Simulation summary

Crystal & Space group & Theory & Result \\
\hline
Mg$_{2}$ZnSnSe$_{4}$ & Pmm2 & PBEsol & cell volume V (8 atoms) 172.0 Å³; volume per atom 21.50 Å³ \\
ordered CaSe$_{0.8}$Te$_{0.2}$ & I4/m & r2SCAN+D3(BJ)-ATM & cell volume V (20 atoms) 539.3 Å³ \\
Rb2VO2F3 & Pnma & r2SCAN & cell volume V (Z = 4) 518.1 Å³ \\
Ni$_{5}$Al & Pmmn & SevenNet-0 (machine-learned potential) & cell volume V (12 atoms) 132.7 Å³ \\
Ta5Nb2V & Pbam & r2SCAN & cell volume V (16 atoms) 282.4 Å³ \\
TaAuCo & P6$_{3}$/mmc & HSE06 & cell volume V 88.70 Å³; number of formula units Z 2; volume per atom 14.78 Å³ \\
RhAuCd2 & Fm-3m & r2SCAN & cell volume V (16 atoms) 277.4 Å³ \\
AlBN$_{2}$ & P$\bar{6}$m2 & r2SCAN+rVV10 & cell volume V (4 atoms) 48.87 Å³ \\
C$_{18}$H$_{20}$N$_{4}$O$_{8}$ & P$\bar{1}$ & r2SCAN+rVV10 & cell volume V 444.5 Å³; number of formula units Z 1 \\
W2Re2Os2BeB2 & Pbcn & r2SCAN & cell volume V 425.2 Å³; number of formula units Z 4 \\
Ga$_{4}$PAs$_{3}$ & I$\bar{4}$2m & PBEsol & cell volume V 351.9 Å³; number of formula units Z 2; volume per atom 21.99 Å³ \\
Cs$_{4}$V$_{2}$S$_{5}$ & Cm & PBEsol & cell volume V (Z = 2) 874.9 Å³; volume per atom 39.77 Å³ \\
Hf$_{5}$AlSiC$_{3}$ & R3m & r2SCAN & cell volume V (hexagonal axes) 458.3 Å³; number of atoms in the cell 30 \\
Ca$_{2}$SrCuO$_{4}$ & Cmmm & LDA & cell volume V (16 atoms) 215.8 Å³ \\
CuPt-ordered Ga$_{0.5}$In$_{0.5}$As & R3m & r2SCAN+D3(BJ) & cell volume V (hexagonal axes) 303.1 Å³; number of atoms in the cell 12 \\
Sr$_{4}$SnO$_{6}$ & R$\bar{3}$c & r2SCAN+rVV10 & cell volume V (hexagonal axes, 66 atoms) 1008 Å³; volume per atom 15.28 Å³ \\
Mo$_{5}$CoPd$_{3}$Pt & Pmm2 & r2SCAN & cell volume V 146.9 Å³; number of formula units Z 1 \\
Ca$_{3}$In$_{4}$O$_{9}$ & R32 & r2SCAN & cell volume V (hexagonal axes) 667.3 Å³; number of atoms in the cell 48 \\
TiBe$_{8}$Sn$_{7}$As$_{16}$ & I$\bar{4}$ & r2SCANh & cell volume V 1400 Å³; number of formula units Z 2 \\
CmCoAl & Imma & r2SCAN & cell volume V 213.4 Å³; number of atoms in the cell 12 \\
BaMgAu2Zn & I-4m2 & HSE06 & cell volume V (10 atoms) 243.9 Å³; volume per atom 24.39 Å³ \\
Cs$_{2}$SiP$_{2}$ & Ibam & r2SCAN+rVV10 & cell volume V (20 atoms) 646.0 Å³ \\
tetraindium triselenide & R$\bar{3}$m & r2SCAN & cell volume V (hexagonal axes) 552.2 Å³; number of atoms in the cell 21; volume per atom 26.30 Å³ \\
TlAlW$_{2}$O$_{8}$ & P$\bar{3}$m1 & r2SCAN & cell volume V (Z = 1) 199.1 Å³ \\
MnPt2Ni9 & P4/mmm & PET-OMat-S (machine-learned potential) & cell volume V (12 atoms) 142.1 Å³ \\
CdInPS & R3m & r2SCAN & cell volume V (hexagonal axes, 12 atoms) 307.2 Å³; volume per atom 25.60 Å³ \\
Ta$_{2}$Ru$_{3}$Rh$_{3}$ & Pm & HSE06 & cell volume V 114.4 Å³; number of atoms in the cell 8 \\
Pt5Se4 & P21/c & r2SCAN+D3 & cell volume V (Z = 2) 332.8 Å³ \\
bismuth antimonide & R3m & PET-MAD-S 1.6 (machine-learned potential) & cell volume V (hexagonal axes) 205.9 Å³; number of formula units Z 3 \\
cubic lithium iodide & - & SCAN & cell volume V 218.3 Å³; number of formula units Z 4; volume per atom 27.28 Å³ \\
B1 gallium arsenide & - & HSEsol+SOC & cell volume V (8 atoms) 146.9 Å³; volume per atom 18.36 Å³ \\
FeNiRh$_{4}$ & Pmmm & r2SCAN & cell volume V (6 atoms) 78.54 Å³ \\